DFT results

Formula & Space group & Theory & Result \\
\hline
RhSrF6 & R-3 & hybrid DFT (HSE06) & calculated direct gap E_g^dir 2.32 eV \\
AlInCu2Se2S2 & C2 & DFT (r2SCAN) & frequency of the strongest IR mode 410 cm⁻¹; IR intensity of the most intense mode 445 km/mol; IR intensity summed over all modes 1936 km/mol; frequency of the highest polar LO mode 432 cm⁻¹ \\